Computed values

[HSE03] FeRh4La2As3 (P-4m2): volume of the conventional unit cell (Z = 1) = 180.9 Å³
[GGA-PBEsol] L21 GaPd2Sc: cell volume V = 249.4 Å³, number of formula units Z = 4
[r²SCAN+rVV10] Pb4GeTeS4 (R3m): volume of the unit cell (hexagonal axes) = 792.9 Å³, number of atoms in the cell = 30
[r²SCAN] BiNb6Ta (Pm-3): unit cell volume = 150.6 Å³, number of formula units Z = 1